Simulation summary

Calculations on ZnPb$_3$STe$_3$ (space group R3m) (lattice parameters set to Pb$_3$CdSTe$_3$ values) with PBEsol (remark: doubtful: the gap is so narrow that the bands may be crossed or inverted) yield a theoretical minimum direct band gap of 0.411 eV.

With LDA, we obtain for C$_8$H$_7$ClO$_2$Ru (space group P-1) (under biaxial strain of +2% in the (001) plane) a theoretical minimum direct band gap of 2.578 eV.

With LDA (VWN), we obtain for Lu$_2$CCl$_2$ (space group R-3m) a theoretical minimum direct band gap of 0.955 eV.

With DD-RSH-CAM, we obtain for Zr$_3$SeS$_5$ (space group R3) (under biaxial strain of +0.5% in the (0001) plane) a theoretical minimum direct band gap of 2.319 eV.